r²SCAN predicts that NiRuGa2 (space group Fm-3m) has an interband ε2 (3 eV) of 12 and an interband ε2 (5 eV) of 6.7.

r²SCAN gives Tl2Ca2PuO6 (space group C2/m) an energy above hull of 77 meV/atom, a cohesive energy of 4.98 eV/atom, a density of 7.01 g/cm³ and a formation energy with spin-orbit coupling of -2.391 eV/atom.

r²SCAN gives Pb3Hf2O10 (space group Pbcn) (remark: no self-trapped carrier was found) an electron self-trapping energy of 0.00 eV.

r²SCAN+rVV10 gives C6H5O3PSn (space group Cc) a calculated band gap of 3.8 eV.

r²SCAN gives epsilon-thulium sesquisulfide a highest polar longitudinal frequency of 340 cm-1.

r²SCAN predicts that La5YN6 (space group C2/m) has a shear modulus of 75.6 GPa, a Young's modulus of 191 GPa, a Poisson ratio of 0.26, a density of 6.68 g/cm³, a hydrostatic bulk modulus of 135 GPa and a universal anisotropy index of 0.01.

r²SCAN+rVV10 predicts that BaSrCa2Se4 (space group P2/m) (at 300 K) has a lattice thermal conductivity within one 100 nm grain (a) of 3.3 W/(m K), a lattice thermal conductivity within one 100 nm grain (b) of 3.8 W/(m K) and a lattice thermal conductivity within one 100 nm grain (c) of 3.2 W/(m K).

r²SCAN+rVV10 gives 1L MoTe2 supported on Ti(11-20) (remark: the sheet didn't stay whole) a unrelaxed work of separation of 2.599 J/m², a spacing of 2.124 Å, a work function of the contact of 3.268 eV and a change of vacuum level on adding the sheet of 1.216 eV.

As measured, SrO2 (I4/mmm) has a formation enthalpy of -633.4 kJ/mol (298 K). GGA-PBEsol predicts that SrO2 (space group Pa-3) has an energy of formation of -1.9 eV/atom.

r²SCAN predicts that KN5 (potassium pentazolate) (space group Pnma) has a volume of 15 Å³/atom.

r²SCAN predicts that SrZnSn (space group P63/mmc) has an absorption of a small sphere in water (400 to 700 nm) of 16 μm²/μm³ and an absorption of a small sphere in water (700 to 1350 nm) of 2.8 μm²/μm³.

DFT-LDA gives YTeH (space group P63/mmc) a volume of 18 Å³/atom.